In2PBr (Pmn2_1, #31), sheet, 2 layers by LDA → cleavage energy E_cl 0.15 J/m²
SrBiS2F (P4/nmm, #129), sheet, 2 layers by optB88-vdW → cleavage energy E_cl 0.60 J/m²